{"compound": "Au1 Ca1 Y2", "space_group": "Cmcm", "method": "r²SCAN", "energy above hull [meV/atom]": 87, "cohesive energy [eV/atom]": 3.88, "states at Fermi level [per eV per atom]": 0.79, "unenhanced Sommerfeld coefficient [mJ/(mol K²)]": 7.40, "density [g/cm³]": 5.73, "formation energy with spin-orbit coupling [eV/atom]": -0.468}
{"compound": "Ni1 Pt1 Rh1 V1", "space_group": "I-4m2", "method": "r²SCAN", "energy above hull [meV/atom]": 5, "cohesive energy [eV/atom]": 5.54, "states at Fermi level [per eV per atom]": 0.82, "unenhanced Sommerfeld coefficient [mJ/(mol K²)]": 7.68, "density [g/cm³]": 12.92, "formation energy with spin-orbit coupling [eV/atom]": -0.429}
{"compound": "Al4 Ca1 Rh1", "space_group": "Pmma", "method": "r²SCAN", "energy above hull [meV/atom]": 26, "cohesive energy [eV/atom]": 4.29, "states at Fermi level [per eV per atom]": 0.25, "unenhanced Sommerfeld coefficient [mJ/(mol K²)]": 3.48, "density [g/cm³]": 3.77}
{"compound": "As2 Pd7 Se2", "space_group": "C2/m", "method": "r²SCAN", "energy above hull [meV/atom]": 108, "cohesive energy [eV/atom]": 3.86, "states at Fermi level [per eV per atom]": 0.38, "unenhanced Sommerfeld coefficient [mJ/(mol K²)]": 9.7, "density [g/cm³]": 9.13}
{"compound": "Ag1 Pt2 Rh1", "space_group": "P4/mmm", "method": "r²SCAN", "energy above hull [meV/atom]": 45, "cohesive energy [eV/atom]": 4.93, "states at Fermi level [per eV per atom]": 0.78, "unenhanced Sommerfeld coefficient [mJ/(mol K²)]": 7.36, "density [g/cm³]": 16.16, "formation energy with spin-orbit coupling [eV/atom]": -0.003}
{"compound": "Hf1 Ni5 P2", "space_group": "Immm", "method": "r²SCAN", "energy above hull [meV/atom]": 52, "cohesive energy [eV/atom]": 5.20, "states at Fermi level [per eV per atom]": 0.70, "unenhanced Sommerfeld coefficient [mJ/(mol K²)]": 13.20, "density [g/cm³]": 9.21, "formation energy with spin-orbit coupling [eV/atom]": -0.648}
{"compound": "PuSb", "space_group": "Fm-3m", "method": "r2SCAN+rVV10", "energy above hull [meV/atom]": 0.0, "cohesive energy [eV/atom]": 4.21, "states at Fermi level [per eV per atom]": 0.28, "unenhanced Sommerfeld coefficient [mJ/(mol K²)]": 1.34, "density [g/cm³]": 9.61, "formation energy with spin-orbit coupling [eV/atom]": -0.912, "experimental value": "density = 9.86 g/cm³ (fcc), formation enthalpy = -150 kJ/mol, or -0.77732 eV/atom (298 K)"}
{"compound": "Mg6PdAg2", "space_group": "P-3m1", "method": "r²SCAN", "energy above hull [meV/atom]": 38, "cohesive energy [eV/atom]": 2.48, "states at Fermi level [per eV per atom]": 0.30, "unenhanced Sommerfeld coefficient [mJ/(mol K²)]": 6.39, "density [g/cm³]": 4.63}
{"compound": "Sc6 Y2 Zr1", "space_group": "P-62m", "method": "r²SCAN", "energy above hull [meV/atom]": 80, "cohesive energy [eV/atom]": 4.16, "states at Fermi level [per eV per atom]": 1.20, "unenhanced Sommerfeld coefficient [mJ/(mol K²)]": 25.56, "density [g/cm³]": 3.78}
{"compound": "La1 Pd4 Sn2 Y1", "space_group": "P-6m2", "method": "r²SCAN", "energy above hull [meV/atom]": 19, "cohesive energy [eV/atom]": 4.76, "states at Fermi level [per eV per atom]": 0.52, "unenhanced Sommerfeld coefficient [mJ/(mol K²)]": 9.68, "density [g/cm³]": 8.77, "formation energy with spin-orbit coupling [eV/atom]": -0.884}
{"compound": "Cu1 Hf1 Ir1 Pt1", "space_group": "Pmmm", "method": "r²SCAN", "energy above hull [meV/atom]": 9, "cohesive energy [eV/atom]": 6.56, "states at Fermi level [per eV per atom]": 0.18, "unenhanced Sommerfeld coefficient [mJ/(mol K²)]": 1.72, "density [g/cm³]": 17.29, "formation energy with spin-orbit coupling [eV/atom]": -0.787}
{"compound": "C2 S1 Si1 Zr4", "space_group": "P-6m2", "method": "r²SCAN", "energy above hull [meV/atom]": 95, "cohesive energy [eV/atom]": 6.88, "states at Fermi level [per eV per atom]": 0.41, "unenhanced Sommerfeld coefficient [mJ/(mol K²)]": 7.76, "density [g/cm³]": 5.87}
{"compound": "Ge1 Mn2 Mo1 N1", "space_group": "P4/mmm", "method": "r²SCAN", "energy above hull [meV/atom]": 114, "cohesive energy [eV/atom]": 4.42, "states at Fermi level [per eV per atom]": 0.55, "unenhanced Sommerfeld coefficient [mJ/(mol K²)]": 6.55, "density [g/cm³]": 7.68}
{"compound": "Co1 Fe2 N1 Ni1", "space_group": "P4/mmm", "method": "r²SCAN", "energy above hull [meV/atom]": 103, "cohesive energy [eV/atom]": 4.76, "states at Fermi level [per eV per atom]": 0.53, "unenhanced Sommerfeld coefficient [mJ/(mol K²)]": 6.20, "density [g/cm³]": 7.65}
{"compound": "Au4 Ba3 Sb2", "space_group": "C2/m", "method": "r2SCAN+rVV10", "energy above hull [meV/atom]": 45, "cohesive energy [eV/atom]": 3.98, "states at Fermi level [per eV per atom]": 0.25, "unenhanced Sommerfeld coefficient [mJ/(mol K²)]": 5.31, "density [g/cm³]": 8.96, "formation energy with spin-orbit coupling [eV/atom]": -0.915}
{"compound": "Bi2Ta6O19", "space_group": "P63/mcm", "method": "r²SCAN", "energy above hull [meV/atom]": 37, "cohesive energy [eV/atom]": 6.59, "states at Fermi level [per eV per atom]": 0.011, "unenhanced Sommerfeld coefficient [mJ/(mol K²)]": 0.8, "density [g/cm³]": 8.65, "formation energy with spin-orbit coupling [eV/atom]": -2.609}
{"compound": "Ga1 Ir1 Rh2 Y4", "space_group": "P4/mmm", "method": "r²SCAN", "energy above hull [meV/atom]": 86, "cohesive energy [eV/atom]": 5.46, "states at Fermi level [per eV per atom]": 0.54, "unenhanced Sommerfeld coefficient [mJ/(mol K²)]": 10.16, "density [g/cm³]": 8.27, "formation energy with spin-orbit coupling [eV/atom]": -0.785}
{"compound": "Mg3IrGa", "space_group": "Pmmn", "method": "r²SCAN", "energy above hull [meV/atom]": 85, "cohesive energy [eV/atom]": 3.34, "states at Fermi level [per eV per atom]": 0.45, "unenhanced Sommerfeld coefficient [mJ/(mol K²)]": 5.25, "density [g/cm³]": 6.02, "formation energy with spin-orbit coupling [eV/atom]": -0.315}
{"compound": "Ce1 Cs3 Pb2 S6", "space_group": "C2/m", "method": "r2SCAN+rVV10", "energy above hull [meV/atom]": 45, "cohesive energy [eV/atom]": 3.91, "states at Fermi level [per eV per atom]": 0.54, "unenhanced Sommerfeld coefficient [mJ/(mol K²)]": 15.4, "density [g/cm³]": 5.18, "formation energy with spin-orbit coupling [eV/atom]": -1.259}
{"compound": "La1 Ni1 P2 V1", "space_group": "I-4m2", "method": "r²SCAN", "energy above hull [meV/atom]": 103, "cohesive energy [eV/atom]": 5.13, "states at Fermi level [per eV per atom]": 0.31, "unenhanced Sommerfeld coefficient [mJ/(mol K²)]": 3.65, "density [g/cm³]": 5.93}
{"compound": "C1 Si3 Tm5", "space_group": "P63/mcm", "method": "r²SCAN", "energy above hull [meV/atom]": 33, "states at Fermi level [per eV per atom]": 0.66, "unenhanced Sommerfeld coefficient [mJ/(mol K²)]": 13.95, "density [g/cm³]": 8.33}
{"compound": "Ca2 Cu4 Ge1 Sb3", "space_group": "P-4m2", "method": "r²SCAN", "energy above hull [meV/atom]": 40, "cohesive energy [eV/atom]": 3.56, "states at Fermi level [per eV per atom]": 0.29, "unenhanced Sommerfeld coefficient [mJ/(mol K²)]": 6.9, "density [g/cm³]": 6.31, "formation energy with spin-orbit coupling [eV/atom]": -0.434}
{"compound": "Ag2 Mg3 Ni1", "space_group": "P4/mmm", "method": "r²SCAN", "energy above hull [meV/atom]": 34, "cohesive energy [eV/atom]": 2.74, "states at Fermi level [per eV per atom]": 0.38, "unenhanced Sommerfeld coefficient [mJ/(mol K²)]": 5.34, "density [g/cm³]": 5.79}
{"compound": "Sc2 Sn1 Zn2", "space_group": "P4/mbm", "method": "r²SCAN", "energy above hull [meV/atom]": 39, "cohesive energy [eV/atom]": 3.35, "states at Fermi level [per eV per atom]": 0.36, "unenhanced Sommerfeld coefficient [mJ/(mol K²)]": 4.20, "density [g/cm³]": 5.79, "formation energy with spin-orbit coupling [eV/atom]": -0.497}
{"compound": "YbAg2", "space_group": "Imma", "method": "r²SCAN", "energy above hull [meV/atom]": 0.0, "cohesive energy [eV/atom]": 2.89, "states at Fermi level [per eV per atom]": 0.57, "unenhanced Sommerfeld coefficient [mJ/(mol K²)]": 4.05, "density [g/cm³]": 9.67, "formation energy with spin-orbit coupling [eV/atom]": -0.306}
{"compound": "VCr2Co5", "space_group": "I4/mmm", "method": "r²SCAN", "energy above hull [meV/atom]": 124, "cohesive energy [eV/atom]": 4.32, "states at Fermi level [per eV per atom]": 0.58, "unenhanced Sommerfeld coefficient [mJ/(mol K²)]": 10.88, "density [g/cm³]": 8.08}
{"compound": "Rh1 Sc6 Zn2", "space_group": "Immm", "method": "r²SCAN", "energy above hull [meV/atom]": 55, "cohesive energy [eV/atom]": 4.00, "states at Fermi level [per eV per atom]": 0.73, "unenhanced Sommerfeld coefficient [mJ/(mol K²)]": 15.48, "density [g/cm³]": 4.57}
{"compound": "Rh9 Si2 Sn3 Zr3", "space_group": "P-62m", "method": "r²SCAN", "energy above hull [meV/atom]": 20, "cohesive energy [eV/atom]": 5.85, "states at Fermi level [per eV per atom]": 0.41, "unenhanced Sommerfeld coefficient [mJ/(mol K²)]": 16.5, "density [g/cm³]": 9.71, "formation energy with spin-orbit coupling [eV/atom]": -0.840}
{"compound": "Co2 In1 Ti2", "space_group": "Cmmm", "method": "r²SCAN", "energy above hull [meV/atom]": 118, "cohesive energy [eV/atom]": 4.48, "states at Fermi level [per eV per atom]": 0.57, "unenhanced Sommerfeld coefficient [mJ/(mol K²)]": 6.75, "density [g/cm³]": 7.05}
{"compound": "Co1 Ir1 Sc2", "space_group": "P4/mmm", "method": "r²SCAN", "energy above hull [meV/atom]": 36, "cohesive energy [eV/atom]": 5.70, "states at Fermi level [per eV per atom]": 0.24, "unenhanced Sommerfeld coefficient [mJ/(mol K²)]": 2.32, "density [g/cm³]": 8.81, "formation energy with spin-orbit coupling [eV/atom]": -0.718}
{"compound": "NiSn", "space_group": "P63/mmc", "method": "r²SCAN", "energy above hull [meV/atom]": 0.0, "cohesive energy [eV/atom]": 4.17, "states at Fermi level [per eV per atom]": 0.48, "unenhanced Sommerfeld coefficient [mJ/(mol K²)]": 2.26, "density [g/cm³]": 8.67, "formation energy with spin-orbit coupling [eV/atom]": -0.207, "experimental value": "NiSn (phase not stated): formation enthalpy = -62.7 kJ/mol (298 K)"}
{"compound": "As2 Ni1 Y2", "space_group": "P63/mmc", "method": "r²SCAN", "energy above hull [meV/atom]": 36, "cohesive energy [eV/atom]": 5.14, "states at Fermi level [per eV per atom]": 0.24, "unenhanced Sommerfeld coefficient [mJ/(mol K²)]": 2.80, "density [g/cm³]": 6.22}